DFT results

At the HSE level, the (010) surface of Ag2Mo2O7 (space group P-1) (ending in O over O and Ag, from the bulk band edges) shows a CBM depth below vacuum of 5.0 eV.
According to HSE, a (2 1 1) slab of NaYTiO4 (space group Pbcm) (outermost layer O (out of Na2O), subsurface 2 Na (out of Na2O) and 2 O, from the bulk band edges) has a CBM depth below vacuum of 2.6 eV.
According to r²SCAN, a (11-23) slab of LaIr3Si7 (space group R-3c) (outermost layer Si, subsurface La, from the bulk band edges) has a CBM depth below vacuum of 3.0 eV.
According to r²SCAN, a (1 1 -2) slab of Cu2CdSiSe3S (space group Cm) (outermost layer Se, subsurface Si, from the bulk band edges) has a CBM depth below vacuum of 4.3 eV.
According to r2SCAN+rVV10, a (0 1 0) slab of Ba2YInTe5 (space group Cmc2_1) (outermost layer Te, subsurface Te, from the bulk band edges) has a CBM depth below vacuum of 4.5 eV.
According to r²SCAN, a (1 0 0) slab of YCuSe2 (space group C2/m) (outermost layer Cu, subsurface Se, from the bulk band edges) has a CBM depth below vacuum of 3.8 eV.
At the r2SCAN+U level, the (121) surface of TlCrO3 (space group Pnma) (ending in O over 2 O, from the bulk band edges) shows a CBM depth below vacuum of 5.4 eV.
At the HSE level, a (10-116) slab of ordered CdTe0.75Se0.25 (space group R3m) (outermost layer Cd4Te3Se, subsurface Cd4Te3Se, from the bulk band edges) shows a CBM depth below vacuum of 4.5 eV.
At the r2SCAN+rVV10 level, a (11-20) slab of SrMnF6 (space group R-3m) (7.1-Å-thick slab) shows a CBM depth below vacuum of 5.7 eV.
At the r²SCAN level, the (010) surface of Bi3NbO7 (space group C2221) (ending in O (out of 4 O) over 2 Bi, 3 O (out of 4 O) and 2 O, from the bulk band edges) shows a CBM depth below vacuum of 2.7 eV.
According to HSE, the (001) surface of RhBiSe (space group P213) (6.3 Å film) has a CBM depth below vacuum of 4.5 eV.
According to HSE, a (1 0 0) slab of ordered Mg0.25Hg0.75Te (space group P-43m) (outermost layer a half-occupied layer of Hg, subsurface 2 Te, from the bulk band edges) has a CBM depth below vacuum of 4.6 eV.
According to r²SCAN, the (001) surface of Zn5SeS4 (space group I-4m2) (ending in half a plane of Zn over S, Zn and Se, from the bulk band edges) has a CBM depth below vacuum of 3.3 eV.
According to HSE, a (1 0 0) slab of PbCdSnTe3 (space group Imm2) (4.4-Å-thick slab) has a CBM depth below vacuum of 3.5 eV.
At the HSE level, a (11-20) slab of In2Al3P3Sb2 (space group R3m) (6.2-Å-thick slab) shows a CBM depth below vacuum of 4.6 eV.
According to HSE06+D3, a 2D sheet of Te2Se (2L, parallel, top-layer Te over bottom-layer Se) (remark: doubtful) has a CBM depth below vacuum of 5.3 eV.
At the HSE level, the (001) surface of IrSbP (space group P21/c) (ending in Sb over P, from the bulk band edges) shows a CBM depth below vacuum of 3.7 eV.
According to r²SCAN, a (0001) slab of shandite Co3InSnS2 (outermost layer S, subsurface Co3Sn, from the bulk band edges) has a CBM depth below vacuum of 5.2 eV.
At the r2SCAN+rVV10 level, a (10-11) slab of ordered Ba0.5Ca0.5As (space group P-6m2) (outermost layer a half-occupied layer of As, subsurface Ca, from the bulk band edges) shows a CBM depth below vacuum of 3.6 eV.
According to r2SCAN+rVV10, a (1 0 0) slab of tellurium dioxide (TeO2) (space group C2/c) (outermost layer O, subsurface Te, from the bulk band edges) has a CBM depth below vacuum of 4.1 eV.
At the HSE level, a (1 0 -4) slab of calcium pyroborate (Ca2B2O5) (space group P2_1/c) (outermost layer O, subsurface 2 O, from the bulk band edges) shows a CBM depth below vacuum of 0.5 eV.
At the SCAN+rVV10 level, the (010) surface of SnGeBi2Se5 (space group Cm) (5.8 Å film) shows a CBM depth below vacuum of 3.6 eV.
At the HSE level, the (110) surface of MgAl4O7 (space group C2/c) (ending in O over Al, from the bulk band edges) shows a CBM depth below vacuum of 1.8 eV.
According to HSE, a (10-11) slab of CdCl2-type nickel iodide (space group R-3m) (outermost layer I, subsurface Ni, from the bulk band edges) has a CBM depth below vacuum of 4.4 eV.
According to r²SCAN, a (0001) slab of apatite-type Sr5(AsO4)3F (outermost layer a half-occupied layer of Sr, subsurface 3 O, from the bulk band edges) has a CBM depth below vacuum of 1.2 eV.
According to HISS, a 2D sheet of Pt3Se4Te2 (remark: doubtful) has a CBM depth below vacuum of 3.6 eV.
At the GGA-PBEsol level, a (0 0 1) slab of ordered Sc0.75Al0.25N (space group Pmmn) (12.3-Å-thick slab) shows a CBM depth below vacuum of 2.9 eV.
According to HSEsol, a sheet of MgTe (space group R-3m) (3 layers) has a CBM depth below vacuum of 3.1 eV.
At the HSE level, a (2 0 -1) slab of Ba2Pd(PO4)2 (space group C2/m) (outermost layer Ba, subsurface O, from the bulk band edges) shows a CBM depth below vacuum of 1.7 eV.
At the r2SCAN+rVV10 level, the (02-21) surface of Ag3VSe3S (space group R3m) (ending in 3 Ag over Se, from the bulk band edges) shows a CBM depth below vacuum of 5.1 eV.
At the HISS+SOC level, a (0 0 1) slab of YRuO4 (space group P2_1/c) (7.2-Å-thick slab) (remark: doubtful) shows a CBM depth below vacuum of 4.9 eV.
At the r2SCAN+rVV10 level, a (2 0 1) slab of BiTe2 (space group C2/m) (outermost layer Te, subsurface Te and 2 Te, from the bulk band edges) shows a CBM depth below vacuum of 4.9 eV.